Computed values

## Co8Nb3 (C2/m)
DFT (PBEsol) results
remark: another spin order may be lower
total spin moment per formula unit: 5.72 μB

## Rb2LiCrH6 (P-3m1)
DFT (PBEsol) results
remark: another spin order may be lower
magnetic moment: 3.0 μB per formula unit

## Al4MgNi (Pmma)
DFT (r2SCAN) results
magnetic moment: 0.00 μB per formula unit

## CoCu4O12Ta3 (R3)
r2SCAN+U results
total magnetic moment per formula unit: 0.00 μB

## Cl6RaS (R-3m)
r2SCAN+rVV10 results
net moment per formula unit: 0.00 μB

## IrK2O3 (Immm)
r2SCAN+rVV10 results
remark: the magnetic order is undecided
net magnetic moment: 0.00 μB/formula unit

## OZr2 (P312)
DFT (PBEsol) results
magnetic moment: 0.00 μB/formula unit

## Ni4HgSb12 (Im-3)
r2SCAN+rVV10 results
net moment per formula unit: 0.00 μB

## Ga2Ir3La (P6/mmm)
DFT (r2SCAN) results
magnetic moment: 0.00 μB per formula unit

## copper(I) vanadate (Cu3VO4) (C2/c)
hybrid DFT (HSE06) results
magnetic moment per formula unit: 0.00 μB

## O6Ra2TeZn (Fm-3m)
DFT (r2SCAN) results
total spin moment: 0.00 μB per formula unit

## Mg3O4V (P2/c)
WC results
net magnetic moment: 0.00 μB/formula unit

## NiTc (P4/mmm)
DFT (r2SCAN) results
magnetic moment: 0.6 μB/formula unit

## Li2O6PbTe (R3)
DFT (r2SCAN) results
net moment: 0.00 μB/formula unit

## NiO4Sr3 (R-3c)
GAM results
remark: other calculations of this phase find no net moment
magnetic moment: 2.0 μB per formula unit

## FeGe3La (I4mm)
DFT (r2SCAN) results
total magnetic moment: 1.19 μB per formula unit

## Hf2Mn3Nb (P4/mmm)
DFT (r2SCAN) results
remark: another spin order may be lower
magnetic moment per formula unit: 2.11 μB

## CsLuS2 (P63/mmc)
DFT (r2SCAN) results
total spin moment per formula unit: 0.00 μB

## Mg2O6TeTi (R-3)
r2SCAN+rVV10 results
total spin moment: 0.00 μB/formula unit

## C2TiW (P63/mmc)
DFT (r2SCAN) results
net moment: 0.00 μB per formula unit

## silicon dioxide (SiO2) (I-43m)
DFT (r2SCAN) results
total spin moment per formula unit: 0.00 μB

## W2NiCu (P-3)
DFT (r2SCAN) results
remark: the magnetic order is undecided
net magnetic moment per formula unit: 0.50 μB

## Ni2YZn (Pmma)
DFT (r2SCAN) results
total spin moment: 0.00 μB per formula unit

## Au2NiO4 (I4/mmm)
r2SCAN+U results
net moment per formula unit: 0.00 μB